Crystal & Symmetry & Case & Functional & Remark & Result \\
\hline
Ta$_2$P$_5$ & Pnma & - & r²SCAN & - & Ta 5d orbital occupancy per atom 4.1; centre of gravity of the occupied Ta 5d states with respect to the Fermi energy -3.86 eV; P 3p orbital occupancy per atom 3.5; centre of gravity of the occupied P 3p states with respect to the Fermi energy -4.82 eV \\
IrNiScSi$_2$ & I$\bar{4}$m2 & - & r²SCAN & - & shear elastic modulus 77.6 GPa; Young's modulus (Y) 202 GPa; Poisson's coefficient ν 0.30; mass density 7.96 g cm⁻³; bulk modulus of elasticity 166 GPa; A^U 0.15 \\
AgHg2GaS4 & I-42m & - & r2SCAN + SOC & The undoped crystal's own electrons and holes change the coefficient by 10 μV/K or more up to 10¹⁸ per cm³ at 600 K and up to 10¹⁹ at 900 K, and the second set's often at heavier doping and lower temperature too. Those values, of which some even have their sign reversed, hang on the gap, and on giving electrons and holes the same relaxation time. r2SCAN usually makes a gap too narrow. HSE06 gives these bands a gap of 1.20 eV & intrinsic Seebeck coefficient at 300 K -680 uV/K; intrinsic Seebeck coefficient at 600 K -332 uV/K; intrinsic Seebeck coefficient at 900 K -219 uV/K \\
CaOBr$_2$ & Cm & - & r2SCAN shifted to the HSE06 gap & - & RI at 589 nm (along b) 1.74; RI at 589 nm (vibration direction 20° from a) 1.76; refractive index n for 589 nm light polarised at 42° to the c axis 2.31 \\
Zr$_3$Hf$_2$MgN$_6$ & C2/m & - & r²SCAN & - & N(E$_F$) including spin-orbit coupling 0.25 per eV per atom; E$_{coh}$ with spin-orbit coupling 6.78 eV per atom \\
AlK$_6$Sb$_3$ & P2$_1$/m & - & r2SCAN+rVV10 & - & E above hull 0.0 meV/atom; energy of cohesion 2.35 eV per atom; mass density 2.89 g cm⁻³; formation energy per atom including spin-orbit coupling -0.579 eV per atom \\
GaCu$_2$Ti & F$\bar{4}$3m & - & HSE06 & - & calculated bandgap 0.00 eV \\
chalcopyrite copper indium diselenide & I$\bar{4}$2d & $\mathrm{In_{i}}$ defect & r2SCAN with HSE06 band edges & further charges may be stable & E$_{ZPL}$ (electron capture, initial charge +2) 0.44 eV; reorganisation energy λ for electron capture by a centre of charge +2 0.16 eV; ⟨ħω⟩ (e⁻ capture, initial q = +2) 24 meV; classical barrier for nonradiative electron capture in the +2 charge state 0.13 eV; emission peak energy for radiative electron capture in charge state +2 0.28 eV; photoluminescence linewidth at 300 K for recombination of a conduction-band electron with the defect in charge state +2 0.22 eV \\